{"formula": "Hf3FeAl3Ge2", "sg": "#189", "xc": "DFT (r2SCAN)", "Hf 5d electron count per atom (filled states)": 3.2, "mean energy of the filled hafnium 5d states measured from the Fermi level [eV]": -2.92, "Fe 3d electron count per atom (filled states)": 7.0, "mean energy of the filled iron 3d states measured from the Fermi level [eV]": -2.01, "Al 3p electron count per atom (filled states)": 2.2, "mean energy of the filled aluminum 3p states measured from the Fermi level [eV]": -4.32}
{"formula": "Mn2GeC", "sg": "#194", "xc": "DFT (r2SCAN)", "C 2p electron count per atom (filled states)": 3.4, "mean energy of the filled carbon 2p states measured from the Fermi level [eV]": -5.26}
{"formula": "Cu3GaTe4", "sg": "#31", "xc": "r²SCAN+rVV10", "Cu 3d electron count per atom (filled states)": 9.7, "mean energy of the filled copper 3d states measured from the Fermi level [eV]": -2.56, "Ga 4s electron count per atom (filled states)": 1.2, "mean energy of the filled gallium 4s states measured from the Fermi level [eV]": -7.03, "Ga 4p electron count per atom (filled states)": 1.9, "Te 5s electron count per atom (filled states)": 1.8}
{"formula": "HfTi4In3", "sg": "#123", "xc": "DFT (r2SCAN)", "Hf 5d electron count per atom (filled states)": 3.2, "mean energy of the filled hafnium 5d states measured from the Fermi level [eV]": -1.57, "Ti 3d electron count per atom (filled states)": 2.9, "mean energy of the filled titanium 3d states measured from the Fermi level [eV]": -1.22, "In 5s electron count per atom (filled states)": 1.1, "mean energy of the filled indium 5s states measured from the Fermi level [eV]": -6.26}
{"formula": "La4Pd12As", "sg": "#229", "xc": "DFT (r2SCAN)", "La 5d electron count per atom (filled states)": 2.0, "mean energy of the filled lanthanum 5d states measured from the Fermi level [eV]": -3.37, "La 4f electron count per atom (filled states)": 0.2, "mean energy of the filled lanthanum 4f states measured from the Fermi level [eV]": -2.89, "Pd 4d electron count per atom (filled states)": 9.3, "mean energy of the filled palladium 4d states measured from the Fermi level [eV]": -3.30}
{"formula": "ScTa2Ru3", "sg": "#123", "xc": "DFT (r2SCAN)", "Sc 3d electron count per atom (filled states)": 1.8, "mean energy of the filled scandium 3d states measured from the Fermi level [eV]": -2.77, "Ta 5d electron count per atom (filled states)": 3.7, "mean energy of the filled tantalum 5d states measured from the Fermi level [eV]": -3.79, "Ru 4d electron count per atom (filled states)": 7.4, "mean energy of the filled ruthenium 4d states measured from the Fermi level [eV]": -3.41}
{"formula": "YTi2Ga4", "sg": "#139", "xc": "DFT (r2SCAN)", "Ga 4p electron count per atom (filled states)": 2.3, "mean energy of the filled gallium 4p states measured from the Fermi level [eV]": -3.03}
{"formula": "XeTe4O4F20", "sg": "#2", "xc": "r²SCAN+rVV10", "Xe 5p electron count per atom (filled states)": 3.6, "band center ε_5p − E_VBM of occupied Xe states [eV]": -4.51, "Te 5s electron count per atom (filled states)": 0.7, "band center ε_5s − E_VBM of occupied Te states [eV]": -9.66, "Te 5p electron count per atom (filled states)": 1.0, "band center ε_5p − E_VBM of occupied Te states [eV]": -5.56}